{"compound": "FeSi-type PtGa", "method": "r2SCAN", "resistivity rise at 300 K [% per K]": 0.35, "resistivity at 77 K [μΩ cm]": 5.4, "resistivity of 8nm wire along best of three axes at 300 K [μΩ cm]": 60, "current weighted mean free path at 300 K [nm]": 10, "Drude lifetime at 300 K [fs]": 16, "electronic thermal conductivity by Wiedemann Franz at 300 K [W/(m K)]": 26}
{"compound": "FeGa3", "space_group": "No. 136", "system": "(1 1 1) slab, half a layer of Ga termination above Ga", "method": "r2SCAN", "outer atoms move out from slab middle (Ga) [Å]": -0.14}
{"compound": "Sb4As2Se3", "space_group": "No. 12", "system": "(1 0 -1) slab, half a layer of Se termination above Se and Sb", "method": "r²SCAN+rVV10", "outer atoms move out from slab middle (Se) [Å]": -0.04}
{"compound": "Bi2Te3", "space_group": "No. 160", "system": "at T = 300 K", "method": "r²SCAN+rVV10", "lattice thermal conductivity within one 100 nm grain (a) [W/(m K)]": 1.4, "lattice thermal conductivity within one 100 nm grain (b) [W/(m K)]": 1.4, "lattice thermal conductivity within one 100 nm grain (c) [W/(m K)]": 0.31}